{"compound": "chalcopyrite CdGeAs2", "space_group": "I-42d", "system": "under uniaxial strain of +3% in the [110] direction, other dimensions fixed", "method": "r²SCAN", "mean distance to the closest neighbouring atom [Å]": 2.510, "smallest first-neighbour distance of arsenic [Å]": 2.459, "maximum distance from As to its first-shell neighbors [Å]": 2.695}
{"compound": "monoclinic Ba2SrIn2As4", "space_group": "C2/m", "system": "(001) in-plane biaxial strain of +2.4%, no out-of-plane cell relaxation", "method": "HSE", "mean distance to the closest neighbouring atom [Å]": 2.874, "smallest first-neighbour distance of indium [Å]": 2.607, "maximum distance from In to its first-shell neighbors [Å]": 2.866}
{"compound": "tetragonal Ba2Fe2OSe2F2(100) slab", "space_group": "I4/mmm", "system": "t_film = 6.2 Å", "method": "GGA-PBEsol", "mean distance to the closest neighbouring atom [Å]": 2.337, "height difference between the highest and lowest nuclei in the film [Å]": 4.558, "shortest interatomic distance [Å]": 1.885}
{"compound": "tetragonal ScGa2Al2", "space_group": "I4/mmm", "system": "constrained to the YbGa2Al2 lattice", "method": "r²SCAN", "mean distance to the closest neighbouring atom [Å]": 2.635, "⟨dNN⟩ (Sc site, 16-fold coordination) [Å]": 3.317}
{"compound": "cubic Ba2SrWO6", "space_group": "Fm-3m", "system": "constrained to the Ba2SrSeO6 lattice", "method": "r²SCAN", "mean distance to the closest neighbouring atom [Å]": 2.149, "⟨dNN⟩ (W site, 6-fold coordination) [Å]": 1.894}
{"compound": "LaIr2Zn2", "space_group": "I4/mmm", "system": "+1.8% shear strain between [100] and [001]", "method": "r²SCAN", "mean distance to the closest neighbouring atom [Å]": 2.609, "smallest first-neighbour distance of iridium [Å]": 2.484, "maximum distance from Ir to its first-shell neighbors [Å]": 2.494}
{"compound": "tetragonal Rh3CoGa4(110) slab", "space_group": "P4/mmm", "system": "t_film = 4.2 Å", "method": "r²SCAN", "mean distance to the closest neighbouring atom [Å]": 2.541, "height difference between the highest and lowest nuclei in the film [Å]": 2.288, "shortest interatomic distance [Å]": 2.518}
{"compound": "triclinic RbCdYBr5Cl", "space_group": "P1", "system": "under uniaxial strain of +2% in the [001] direction, other dimensions fixed", "method": "r²SCAN", "mean distance to the closest neighbouring atom [Å]": 2.799, "smallest first-neighbour distance of yttrium [Å]": 2.633, "maximum distance from Y to its first-shell neighbors [Å]": 2.816}
{"compound": "PtPd2Te3Se3", "space_group": "P3m1", "system": "(11-20) surface, 5.9 Å film", "method": "r²SCAN", "mean distance to the closest neighbouring atom [Å]": 2.530, "height difference between the highest and lowest nuclei in the film [Å]": 3.710, "shortest interatomic distance [Å]": 2.426}
{"compound": "LaBaO2Br", "space_group": "I4mm", "system": "on the lattice of LaPbO2Br", "method": "r²SCAN", "mean distance to the closest neighbouring atom [Å]": 2.589, "⟨dNN⟩ (Ba site, 4-fold coordination) [Å]": 2.514}
{"compound": "InAsS", "space_group": "P21/m", "system": "+2.4% uniaxial strain along [100], other dimensions held", "method": "r²SCAN", "mean distance to the closest neighbouring atom [Å]": 2.540, "smallest first-neighbour distance of sulfur [Å]": 2.553, "maximum distance from S to its first-shell neighbors [Å]": 3.065}
{"compound": "BaIn2O2", "space_group": "I41/amd", "system": "on the lattice of BaAu2O2", "method": "r²SCAN", "mean distance to the closest neighbouring atom [Å]": 2.218, "⟨dNN⟩ (In site, 2-fold coordination) [Å]": 2.169}
{"compound": "trigonal PtNi2", "space_group": "P-3m1", "system": "constrained to the CoNi2 lattice", "method": "GGA-PBEsol", "mean distance to the closest neighbouring atom [Å]": 2.357, "⟨dNN⟩ (Pt site, 12-fold coordination) [Å]": 2.484}
{"compound": "HfNiGa", "space_group": "P-62m", "system": "(10-10) surface, 11.8 Å film", "method": "r²SCAN", "mean distance to the closest neighbouring atom [Å]": 2.530, "height difference between the highest and lowest nuclei in the film [Å]": 10.35, "shortest interatomic distance [Å]": 2.443}
{"compound": "trigonal KLiPdCl6", "space_group": "P312", "system": "(11-20) in-plane biaxial strain of -2.4%, no out-of-plane cell relaxation", "method": "r²SCAN", "mean distance to the closest neighbouring atom [Å]": 2.424, "smallest first-neighbour distance of chlorine [Å]": 2.327, "maximum distance from Cl to its first-shell neighbors [Å]": 2.507}
{"compound": "orthorhombic Zr4P3O", "space_group": "Cmmm", "system": "+3.6% shear deformation between [001] and [010]", "method": "r²SCAN", "mean distance to the closest neighbouring atom [Å]": 2.502, "smallest first-neighbour distance of oxygen [Å]": 2.411, "maximum distance from O to its first-shell neighbors [Å]": 2.509}